Computed values

Formula & System & Method & Lattice parameter along the a axis [angstrom] & ⟨d⟩ from the doped site to its 4 NNs [angstrom] & Relative change in mean atomic volume [%] \\
\hline
GaP & Bi-on-P substitution, doped with 3.7% bismuth & DFT-HSE06 & 5.496 & 2.594 & 1.734 \\